Calculated properties

Ca2FeOsO6 (space group Pna21) / r2SCAN+U with independent particles and r2SCAN+U's gap, where absorption reaches 1 per μm (remark: by direct transitions alone, 0.04 eV above the indirect gap) / E(α = 1 μm⁻¹): 1.31 eV